| Formula | Space group | Method | Remark | Result |
|---|---|---|---|---|
| tetragonal Y3Si2 | #127 | optB86b-vdW | - | total magnetization 0.00 μB per formula unit |
| tetragonal Pt2Co3Mn3 | #99 | rVV10 | not the ground state | total magnetic moment per formula unit 15.93 μB |
| tetragonal scandium orthoniobate | #109 | DFT-r2SCAN | - | net moment 0.00 μB/formula unit |
| cubic Mn2CuS4 | #227 | DFT-r2SCAN | - | total magnetic moment per formula unit 7.0 μB |
| trigonal AlZn6Ca2 | #164 | r2SCAN+rVV10 | - | magnetic moment 0.00 μB/formula unit |
| PdPO4 | C2/c | DFT-r2SCAN | - | magnetic moment 0.00 μB/formula unit |
| orthorhombic Ta3C | #71 | DFT-r2SCAN | - | magnetic moment per formula unit 0.00 μB |
| monoclinic NbLi5O5 | #15 | DFT-r2SCAN | - | net moment per formula unit 0.00 μB |
| Nb2MoO7 | C2/c | HSE06+D3 | the magnetic order is undecided | magnetic moment 2.0 μB per formula unit |
| orthorhombic Co5Cr | #65 | DFT (LDA) | - | magnetic moment 0.01 μB per formula unit |
| CsNa3O2 | P-3m1 | r2SCAN+rVV10 | - | total spin moment per formula unit 0.00 μB |
| rhombohedral Bi2SF4 | #166 | r2SCAN+rVV10 | - | magnetic moment 0.00 μB/formula unit |
| rhombohedral WTi3Mg2N6 | #160 | DFT-r2SCAN | - | magnetic moment per formula unit 0.00 μB |
| orthorhombic CuPt2B | #62 | DFT-r2SCAN | - | magnetic moment 0.00 μB per formula unit |
| B35 iron monogermanide | - | DFT-PBEsol | in its own antiferromagnetic order | total magnetic moment 0.00 μB per formula unit |
| monoclinic GaSc4Te3 | #13 | DFT-r2SCAN | - | total magnetic moment per formula unit 0.00 μB |
| hexagonal Re2Hf | #194 | DFT-r2SCAN | - | magnetic moment 0.00 μB/formula unit |
| hexagonal Co6BGa2 | #189 | vdW-DF-cx | another spin order may be lower | magnetic moment 5.89 μB per formula unit |
| Ca2TiTaO6 | P21/m | r2SCAN+U | - | net magnetic moment 0.00 μB per formula unit |
| orthorhombic CdPt2Ca2 | #71 | DFT-r2SCAN | - | net moment 0.00 μB/formula unit |
| monoclinic Bi2Ba2O2Te3 | #12 | HSE06+D3 | - | net magnetic moment 0.00 μB/formula unit |
| monoclinic Cu2LaF6 | #12 | DFT-HSE06 | - | total spin moment 1.00 μB/formula unit |
| tetragonal RuRh3Sr8O16 | #82 | DFT-r2SCAN | - | net moment per formula unit 4.84 μB |
| cubic manganese monotelluride | #225 | DFT-PBEsol | not the ground state | total magnetic moment per formula unit 4.23 Bohr magnetons |
| orthorhombic Zn17Cd3O20 | #25 | DFT-HSE06 | - | total magnetic moment per formula unit 0.00 Bohr magnetons |
| orthorhombic Rh5FeHf6 | #65 | DFT-r2SCAN | - | total magnetic moment 0.00 μB per formula unit |
| tetragonal AuNi2Pd9 | #123 | DFT-r2SCAN | another spin order may be lower | magnetic moment per formula unit 4.68 μB |
| tetragonal SnIn2CdSe4 | #121 | r2SCAN+rVV10 | - | total magnetic moment 0.00 μB per formula unit |
| triclinic Hf15AcLaSr15O48 | #1 | r2SCAN0 | - | total spin moment 0.00 μB/formula unit |
| LiCoSeS | P3m1 | DFT-r2SCAN | - | total spin moment 0.00 μB per formula unit |
| tetragonal MoFeO4Cl | #129 | r2SCAN+U+rVV10 | - | net magnetic moment 0.00 μB per formula unit |
| cubic Co7Ir | #225 | r2SCAN+rVV10 | - | net moment per formula unit 14.19 μB |